Formula	Symmetry	Functional	Result
rhombohedral boron nitride	-	r2SCAN+rVV10	barrier to sliding 0.97 meV/Å²; barrier to sliding, at the harder gap if there are two 0.97 meV/Å²
AsS2	C2/m	rev-vdW-DF2	barrier to sliding 1.52 meV/Å²
VOCl (vanadium oxymonochloride)	Pmmn	r2SCAN+rVV10	barrier to sliding 4.26 meV/Å²; barrier to sliding, at the harder gap if there are two 4.26 meV/Å²